We ran r2SCAN+DMFT at 600 K on Mg2RuO4 (P4122) and found that its share of the density of states projected onto magnetic ions at the poorer edge of that gap is 0.00 %.